Within SevenNet-0 (machine-learned potential), ordered Zn<sub>0.8</sub>Hg<sub>0.2</sub>O (I4/m) is found to have a volume of the conventional unit cell of 225.9 Å³ and a number of atoms in the cell of 20.

Within rVV10, TiSi<sub>3</sub>O<sub>8</sub> (Cmmm) is found to have a volume of the conventional unit cell (Z = 2) of 211.0 Å³.

Within GGA-PBEsol, WSiGe (P3<sub>2</sub>12) is found to have a volume of the conventional unit cell (Z = 3) of 126.9 Å³.

rhombohedral LaGaO<sub>3</sub> was studied in GGA-PBEsol, where its volume of the conventional unit cell (hexagonal axes) equals 351.1 Å³ and its number of formula units Z equals 6.

Within r2SCAN+U, Co<sub>2</sub>PtO<sub>5</sub> (C2/c) is found to have a volume of the conventional unit cell of 334.7 Å³ and a number of atoms in the cell of 32.

ZnAlBiTe (R3m) was studied in DFT-LDA, where its volume of the conventional unit cell (hexagonal axes) equals 352.8 Å³ and its number of atoms in the cell equals 12.

Within PET-OMAD-S+D3(BJ) (machine-learned potential), KBiSSe (Cm) is found to have a volume of the conventional unit cell (32 atoms) of 858.4 Å³.

AgTi<sub>5</sub> (P-6m2) was studied in WC, where its volume of the conventional unit cell (6 atoms) equals 100.1 Å³ and its volume per atom equals 16.69 Å³.